Computed values

Sc3Co2Ge3 [Cmcm] was studied in a calculation of the electrons' pair interaction (RPA screening on LDA's bands), where its screened Coulomb parameter N(EF)⟨W⟩_FS equals 0.34.